Cs in P63/mmc / DFT-r2SCAN / electron occupation of the 5p subshell per cesium atom 6.0 / occupied Cs 5p band center relative to the Fermi level -11.27 eV
beta-TaON in P2<sub>1</sub>/c, no. 14, (11-1)-oriented surface / r2SCAN+rVV10 / surface energy per unit area 1.71 J m-2
calcium yttrium selenide CaYSe<sub>2</sub> in P6<sub>3</sub>/mmc, no. 194 / SevenNet-l3i5 (machine-learned potential) (remark: without LO-TO splitting) / top zone-centre optical mode 186 1/cm
film of P6<sub>3</sub>/mmc AuSn(0001) on Immm RbO(011) / r2SCAN+rVV10 (remark: this method failed a lab check: work of separation) / interface separation energy 0.51 J m-2
tin tungsten oxide SnWO<sub>5</sub> in C2, no. 5, +2% strain applied along the [010] axis / optPBE-vdW / hole conductivity effective mass (directional harmonic mean) 3.171 m_0
zinc arsenide ZnAs<sub>2</sub> in I4<sub>1</sub>/amd, no. 141 / r2SCAN+rVV10 / shear modulus G 27 GPa / Young's modulus (Y) 71 GPa
barium cobalt iridium phosphide BaCoIrP<sub>2</sub> in I-4m2, no. 119 / DFT-r2SCAN / average volume per atom 18.8 Å3/atom
Li<sub>3</sub>TeO<sub>4</sub>H in P2<sub>1</sub>/m, no. 11 / r2SCAN+rVV10 / shear modulus G 22.6 GPa / Young's modulus (Y) 55.8 GPa / Poisson's ratio 0.24 / ρ<sub>calc</sub> 3.48 g/cc / hydrostatic bulk modulus 30.3 GPa / universal elastic anisotropy index 1.0
ordered RbBeBr<sub>0.5</sub>Cl<sub>2.5</sub> in Cm, no. 8 / DFT-r2SCAN / one-third of the trace of the high-frequency dielectric tensor 2.479 / n<sub>avg</sub> (long-wavelength limit, mean over directions) 1.575
strontium aluminum sulfide SrAl<sub>2</sub>S<sub>4</sub> in Fddd, no. 70, N on the S site, 32h position, fractional coordinates 0.01, 0.35, 0.5 / DFT-HSE06 / acceptor ionization energy (0/−1) 1.45 eV / E<sub>CBM</sub> - E(0/−1) 3.36 eV
sodium nickel iridium oxide NaNiIrO<sub>4</sub> in Imma, no. 74 / r2SCAN+U / m(Ni) 1.58 Bohr magnetons / m(Ir) -0.78 Bohr magnetons
Gd<sub>4</sub>ON<sub>3</sub> in Cmmm, no. 65 / DFT-r2SCAN / net magnetization 0.00 Bohr magnetons per atom
tungstenite (WS<sub>2</sub>) in P6<sub>3</sub>/mmc, no. 194, absolute temperature 600 K / r2SCAN+rVV10 / κ<sub>L</sub>,a 90 W/mK / lattice thermal conductivity κ<sub>l</sub> in the b direction 90 W/mK / lattice part of the thermal conductivity along c 0.95 W/mK
Zr<sub>7</sub>Zn intermetallic in P4/mmm, no. 123 / DFT-r2SCAN / C<sub>11</sub> 117 GPa / C<sub>12</sub> 78.0 GPa / C<sub>13</sub> 76.3 GPa / C<sub>33</sub> 128 GPa / C<sub>44</sub> 46.5 GPa / C<sub>66</sub> 63.7 GPa
Ba(N3)2 in P21/m / DFT-r2SCAN / C<sub>44</sub> 7.0 GPa / C<sub>55</sub> 6.8 GPa / C<sub>66</sub> 18.7 GPa / C<sub>15</sub> -1.0 GPa / C<sub>25</sub> 0.4 GPa / C<sub>35</sub> -1.6 GPa
lithium titanium fluoride LiTiF<sub>5</sub> in Immm, no. 71 / DFT-r2SCAN / DOS effective mass m<sub>d</sub>* of the conduction band 7.8 m_0 / effective density of states for electrons at T = 300 K 5.4e+20 cm⁻³ / energy distance from the lowest conduction band to the next 0.00 eV / hole eff. mass 4.3 m_0 / DOS effective mass m*<sub>DOS</sub> (holes) 4.5 m_0 / valence-band effective DOS at 300 K 2.4e+20 cm⁻³